Simulation summary

| formula | symmetry | theory | remark | formation enthalpy [eV per atom] |
|---|---|---|---|---|
| ordered Cs0.5K1.5Se | No. 26 | r2SCAN+rVV10 | - | -1.30 |
| Ta6GeSi2 | P-62m | HSE06 | - | -0.42 |
| CrGa4 | Im-3m | r²SCAN | - | -0.10 |
| LaLu3Al4O12 | No. 229 | PBEsol | - | -3.22 |
| MgFeF4 | No. 65 | r2SCAN+U | - | -3.18 |
| CuTiGe | I4/mmm | r2SCAN+SOC | doubtful: it includes the strain energy of another functional's geometry | -0.49 |
| YV2Al4 | No. 139 | PBEsol | - | -0.35 |
| KLiU2S5 | No. 140 | r²SCAN | - | -1.76 |
| Cd(NO3)(OH) | No. 14 | r²SCAN | - | -0.81 |
| BaZnGa2Ge | Imm2 | r²SCAN | - | -0.46 |
| Hf2Ir2Co2ZnIn | No. 115 | PET-OMat-S (machine-learned potential) | - | -0.50 |
| K2CdPdO4 | No. 10 | r²SCAN | - | -1.14 |
| Cs3K2AuBi2 | No. 166 | HSE06 | - | -0.48 |
| Ta2W4Nb | No. 166 | optB88-vdW | doubtful: it includes the strain energy of another functional's geometry | -0.08 |
| NiGa2Sb3 | No. 156 | r2SCAN+rVV10 | - | -0.17 |
| Mo2O3 | No. 182 | r2SCAN+U | - | -1.82 |